BaSrZrRuO6 (space group F-43m) was studied in revPBE, where its cell volume V (40 atoms) equals 560.6 Å³.